Computed values

InLuS₂ (R-3m) by r²SCAN+rVV10 → density 6.09 g/cm³, energy above competing phases 51 meV/atom, cohesive energy 4.93 eV/atom
F₄MnRb (P2₁/c) by r²SCAN (remark: the magnetic order is undecided) → largest atomic moment 3.24 μB, magnetisation 0.51 T, lead of parallel spins over the best other order 0.0 meV per magnetic atom; vs lab value: F4MnRb (phase not stated): ordered moment 2.97 μB (for Mn, 1.5 K, neutron powder diffraction)